Computed values

monoclinic Cs₃KAu₂As₂ (space group Pm) by r2SCAN+rVV10 -> energy above hull 14 meV/atom, cohesive energy 2.73 eV/atom, density 5.98 g/cm³, formation energy with spin-orbit coupling -0.600 eV/atom